Bi2Fe4O9 (space group Pbam), at 600 K | r²SCAN+U | lattice thermal conductivity 2.0 W/(m·K) | lattice contribution to thermal conductivity in the isotopically pure limit 2.0 W/(m·K) | κ<sub>lat</sub> (grain size 100 nm) 1.6 W/(m·K) | lattice thermal diffusivity 0.69 mm²/s | C<sub>V</sub> per unit volume 2.83 MJ/(m³ K) | heat-capacity-weighted relative anharmonic linewidth (% of phonon frequency) 6.8
Ba-Ag-Au compound Ba<sub>3</sub>Ag<sub>2</sub>Au (space group Cmmm) | r²SCAN | C<sub>abs</sub>/V of a small sphere in water (400–700 nm) 23 μm²/μm³ | C<sub>abs</sub>/V of a small sphere in water (700–1350 nm) 18 μm²/μm³